When triclinic KAg15Al16Te8Se24 [P1] is calculated with HSEsol, the magnetic moment is 0.00 μB/formula unit.